Computed values

compound, space group, theory, result
TaCa2N3, Cmce, DFT-HSE06, calculated band gap 2.96 eV
PtZnSr3O6, R-3c, DFT-r2SCAN, splitting of the top two valence bands 0.09 eV